Computed values

Calculations on Sr3Ca3SnS8 [#166] (-1.5% [11-20] uniaxial strain) with PET-OMAD-S (machine-learned potential) yield a volume of 25.3 A^3/atom.
Calculations on CaFeSn2O6 [P42/nmc] with r2SCAN+U yield a highest phonon frequency ω_max of 725 1/cm, a highest long-wavelength LO phonon frequency ωLO of 721 1/cm, a DOS-weighted average phonon frequency ωav of 340 1/cm, a Debye temperature from the mean phonon frequency of 652 K, a max. phononic bandgap width of 0 1/cm and an E_ZPE of 63.2 meV per atom.
Calculations on the a-Si0.9Al0.1O0.78N0.78/4H-SiC interface with r2SCAN with hybrid band edges (remark: a learned potential made the glass) yield a valence band offset (barrier for holes) of 0.808 eV.
With r2SCAN, we obtain for C15 TiFe2 [#227] a L* value of 83, a CIELAB red-green coordinate a* of -1, a CIELAB b* of 10 and a chroma in the CIE L*a*b* colour space of 10.